First-principles data

monoclinic Ga2Pd4La3 in C2/m, No. 12
functional: r²SCAN
L*: 76
CIELAB red-green coordinate a*: 4
CIE b*: 8
CIELAB chroma C*: 9

orthorhombic Ni2Y3Si3 in Cmcm, No. 63
functional: r²SCAN
L*: 73
CIELAB red-green coordinate a*: -4
CIE b*: 3
CIELAB chroma C*: 5

BaIn3Al in I4mm
functional: r²SCAN
L*: 82
CIELAB red-green coordinate a*: 1
CIE b*: -4
CIELAB chroma C*: 4

trigonal Sc3P2Se in P-3m1, No. 164
functional: r²SCAN
L*: 63
CIELAB red-green coordinate a*: 2
CIE b*: -3
CIELAB chroma C*: 4

tetragonal MoW4Nb5 in P4/mmm, No. 123
functional: r²SCAN
L*: 78
CIELAB red-green coordinate a*: 2
CIE b*: 0.00
CIELAB chroma C*: 2

orthorhombic ZnAgBa2 in Amm2, No. 38
functional: r²SCAN
L*: 80
CIELAB red-green coordinate a*: 1
CIE b*: 15
CIELAB chroma C*: 15

triclinic Mo8VNb2 in P1, No. 1
functional: r²SCAN
L*: 82
CIELAB red-green coordinate a*: -1
CIE b*: 1
CIELAB chroma C*: 2

monoclinic Sc5YSe6 in C2/m, No. 12
functional: r²SCAN
L*: 71
CIELAB red-green coordinate a*: 10
CIE b*: 58
CIELAB chroma C*: 59

tetragonal Ga2V2Ta in P4/mbm, No. 127
functional: r²SCAN
L*: 77
CIELAB red-green coordinate a*: 1
CIE b*: 1
CIELAB chroma C*: 1

Y6CSe3S2 in C2/m
functional: r²SCAN
L*: 54
CIELAB red-green coordinate a*: 28
CIE b*: 4
CIELAB chroma C*: 28

Ti2MnGa2 in P4/mbm
functional: r²SCAN
L*: 77
CIELAB red-green coordinate a*: 1
CIE b*: 6
CIELAB chroma C*: 7

orthorhombic PtFe3 in Cmcm, No. 63
functional: r²SCAN
L*: 80
CIELAB red-green coordinate a*: -1
CIE b*: 5
CIELAB chroma C*: 5

monoclinic Pd8SbP2 in C2/m, No. 12
functional: r²SCAN
L*: 78
CIELAB red-green coordinate a*: 2
CIE b*: 10
CIELAB chroma C*: 10

tetragonal Al3PtPd2 in P4/mmm, No. 123
functional: r²SCAN
L*: 70
CIELAB red-green coordinate a*: 34
CIE b*: 9
CIELAB chroma C*: 36

cubic InCuNiMg in F-43m, No. 216
functional: r²SCAN
L*: 75
CIELAB red-green coordinate a*: -7
CIE b*: -16
CIELAB chroma C*: 17

orthorhombic Sn4CuCa in Cmcm, No. 63
functional: r²SCAN
L*: 88
CIELAB red-green coordinate a*: -2
CIE b*: 4
CIELAB chroma C*: 4

tetragonal SnIr2Ti2 in P4/mbm, No. 127
functional: r²SCAN
L*: 81
CIELAB red-green coordinate a*: -3
CIE b*: 0.00
CIELAB chroma C*: 3

tetragonal AlPdNbTi in P4mm, No. 99
functional: r²SCAN
L*: 80
CIELAB red-green coordinate a*: 1
CIE b*: 5
CIELAB chroma C*: 5

monoclinic Sn4Au2Y3 in C2/m, No. 12
functional: r²SCAN
L*: 74
CIELAB red-green coordinate a*: 0.00
CIE b*: 0.00
CIELAB chroma C*: 0.00

trigonal Re2MnK3O9 in P-3m1, No. 164
functional: r²SCAN+U
L*: 48
CIELAB red-green coordinate a*: 1
CIE b*: -15
CIELAB chroma C*: 15

MgZrRuPt in F-43m
functional: r²SCAN
L*: 74
CIELAB red-green coordinate a*: 1
CIE b*: 2
CIELAB chroma C*: 2

Ti2RhPd5 in Pbam
functional: r²SCAN
L*: 85
CIELAB red-green coordinate a*: 0.00
CIE b*: 3
CIELAB chroma C*: 4

orthorhombic PdRh2Zr3 in Cmmm, No. 65
functional: r²SCAN
L*: 73
CIELAB red-green coordinate a*: 9
CIE b*: 14
CIELAB chroma C*: 17

tetragonal SnTaSc in P4/nmm, No. 129
functional: r²SCAN
L*: 77
CIELAB red-green coordinate a*: 3
CIE b*: 0.00
CIELAB chroma C*: 3